Computed values

crystal  space group  case  functional  remark  result  experimental value
C1 P1 Sn2 Ti4  P-3m1  1 + 1 superlattice  PBEsol+DMFT  -  Sommerfeld coefficient 11.776 mJ/(mol K²)  -
Hf1 N4 Y3  Cmmm  -  DFT-r2SCAN  -  50 K vibrational entropy 8.0 J/(mol K); 100 K vibrational entropy 37.6 J/(mol K); 200 K vibrational entropy 107.2 J/(mol K); 298 K vibrational entropy 166.4 J/(mol K); 600 K vibrational entropy 290.4 J/(mol K); 1000 K vibrational entropy 388.8 J/(mol K)  -
O6 Sc2 W1  P321  -  DFT-r2SCAN  -  constant-volume heat capacity (Cv, 50 K) 19.8 J/(mol K); constant-volume heat capacity (Cv, 100 K) 60.3 J/(mol K); constant-volume heat capacity (Cv, 200 K) 129.6 J/(mol K); constant-volume heat capacity (Cv, 298 K) 167.4 J/(mol K); constant-volume heat capacity (Cv, 600 K) 206.1 J/(mol K); constant-volume heat capacity (Cv, 1000 K) 217.8 J/(mol K)  -
Ag3 Pd1 Y4  Pmm2  -  DFT-r2SCAN  -  formation energy relative to the convex hull 16 meV per atom; cohesive energy 4.11 eV/atom; DOS at the Fermi level 0.66 per eV per atom; γ_bare 12.48 mJ/(mol K²); calculated density 6.78 g/cm³  -
C6 Sc1 Ti5  C2/m  -  DFT-r2SCAN  -  formation energy relative to the convex hull 53 meV per atom; cohesive energy 6.96 eV/atom; DOS at the Fermi level 0.22 per eV per atom; γ_bare 6.2 mJ/(mol K²); calculated density 4.70 g/cm³  -
In1 Ru2 Ta1  P4/mmm  -  PBEsol+DMFT  -  Sommerfeld coefficient 3.256 mJ/(mol K²)  -
Se0.5Te0.34Ge0.16 glass  -  -  r2SCAN+rVV10  a learned potential made the glass  vibrational entropy (300 K) 5.38 k_B per atom; zero-point vibrational energy 23.6 meV per atom  -
Ga1 Mo3 N1 Pt1  P213  -  DFT-r2SCAN  -  formation energy relative to the convex hull 0.0 meV per atom; cohesive energy 5.46 eV/atom; DOS at the Fermi level 0.57 per eV per atom; γ_bare 8.10 mJ/(mol K²); calculated density 11.79 g/cm³; formation energy with SOC -0.425 eV/atom  -
Ti5Si3 (pentatitanium trisilicide)  P63/mcm  -  PET-MAD, by thermodynamic integration  -  melting temperature from a universal interatomic potential 2566 K; heat of fusion by a universal potential 320.0 kJ/mol; solid-to-liquid volume change predicted by a foundation-model potential 5.0 %  melting point 2120 °C
bcc nickel (Ni)  -  -  PBEsol+DMFT  -  Sommerfeld coefficient 13.45 mJ/(mol K²)  Ni (fcc, Fm-3m): Sommerfeld coefficient 7.28 mJ/(mol K²) (specific heat)
Cr4GeC2As  P-6m2  -  DFT-r2SCAN  -  formation energy relative to the convex hull 43 meV per atom; cohesive energy 4.57 eV/atom; DOS at the Fermi level 0.54 per eV per atom; γ_bare 10.24 mJ/(mol K²); calculated density 6.60 g/cm³  -
Ir3 Ni1  R-3m  -  PBEsol+DMFT  -  Sommerfeld coefficient 13.068 mJ/(mol K²)  -
NbBSe  R-3m  +1.5% uniaxial strain along [1-100]  PBEsol+DMFT  -  Sommerfeld coefficient 1.866 mJ/(mol K²)  -
La6 N1 O1 Si2  Fm-3m  -  DFT-r2SCAN  -  formation energy relative to the convex hull 85 meV per atom; cohesive energy 5.28 eV/atom; DOS at the Fermi level 0.71 per eV per atom; γ_bare 16.8 mJ/(mol K²); calculated density 6.17 g/cm³  -
GeTe2 (germanium ditelluride)  I-42d  -  r2SCAN+rVV10  -  50 K vibrational entropy 31.2 J/(mol K); 100 K vibrational entropy 63.9 J/(mol K); 200 K vibrational entropy 108.0 J/(mol K); 298 K vibrational entropy 135.9 J/(mol K); 600 K vibrational entropy 187.2 J/(mol K); 1000 K vibrational entropy 225.3 J/(mol K)  -
Al2 As4 Ca3  Pnnm  -  DFT-r2SCAN  -  constant-volume heat capacity (Cv, 50 K) 54.9 J/(mol K); constant-volume heat capacity (Cv, 100 K) 130.5 J/(mol K); constant-volume heat capacity (Cv, 200 K) 190.8 J/(mol K); constant-volume heat capacity (Cv, 298 K) 207.9 J/(mol K); constant-volume heat capacity (Cv, 600 K) 220.5 J/(mol K); constant-volume heat capacity (Cv, 1000 K) 223.2 J/(mol K)  -
As1 Dy1 O1 Ru1  P4/nmm  -  DFT-r2SCAN  -  formation energy relative to the convex hull 0.0 meV per atom; DOS at the Fermi level 0.23 per eV per atom; γ_bare 2.20 mJ/(mol K²); calculated density 9.07 g/cm³  -
FeN4 (iron tetranitride)  P-1  -2% biaxial strain in the (001) plane  PBEsol+DMFT  -  Sommerfeld coefficient 5.010 mJ/(mol K²)  -
ordered Sr0.25Ca0.75Pd  P4/mmm  -  DFT-r2SCAN  -  formation energy relative to the convex hull 41 meV per atom; cohesive energy 3.67 eV/atom; DOS at the Fermi level 0.35 per eV per atom; γ_bare 1.68 mJ/(mol K²); calculated density 5.84 g/cm³  -
wolframite-type scandium tantalate (ScTaO4)  -  -  first-order quasi-harmonic phonons in HSE06 (with r2SCAN's k-mesh correction)  -  average linear thermal expansion coefficient at room temperature (HSE06) 4.2 ppm/°C; average linear CTE (300–1000 K, HSE06) 5.5 ppm/°C; average Grüneisen parameter at room temperature (HSE06) 0.91; HSE06 thermal pressure coefficient at room temperature 2.41 MPa/K; Reuss bound on the bulk modulus at room temperature calculated with the HSE06 hybrid functional 188.6 GPa; constant-pressure heat capacity C_p at room temperature (HSE06) 112.2 J/(mol K)  -
Cs1 Np1 Ru1 S3  P21/m  -  r2SCAN+rVV10  -  formation energy relative to the convex hull 125 meV per atom; cohesive energy 4.95 eV/atom; DOS at the Fermi level 0.22 per eV per atom; γ_bare 3.12 mJ/(mol K²); calculated density 5.66 g/cm³; formation energy with SOC -1.329 eV/atom  -
Al1 Mg11 Sr1  C2/m  -  DFT-r2SCAN  -  formation energy relative to the convex hull 10 meV per atom; cohesive energy 1.91 eV/atom; DOS at the Fermi level 0.40 per eV per atom; γ_bare 12.1 mJ/(mol K²); calculated density 2.03 g/cm³  -
Ge3 V5  P63/mcm  -1% uniaxial strain along [1-100]  PBEsol+DMFT  -  Sommerfeld coefficient 29.224 mJ/(mol K²)  -
Ba1 In4  I4/mmm  -  DFT-r2SCAN  -  constant-volume heat capacity (Cv, 50 K) 76.0 J/(mol K); constant-volume heat capacity (Cv, 100 K) 107.5 J/(mol K); constant-volume heat capacity (Cv, 200 K) 120.0 J/(mol K); constant-volume heat capacity (Cv, 298 K) 122.5 J/(mol K); constant-volume heat capacity (Cv, 600 K) 124.0 J/(mol K); constant-volume heat capacity (Cv, 1000 K) 124.5 J/(mol K)  -